Computed values

| Crystal | Space group | Method | Density of states within about 0.4 eV of the Fermi level [states/eV per atom] |
|---|---|---|---|
| TaNbSi | Fmmm | r2SCAN | 0.603 |